According to PBEsol, the (01-12) surface of Zr2NiAl3 (space group R-3m) (no spin) has a γ_surf of 2.1 J/m².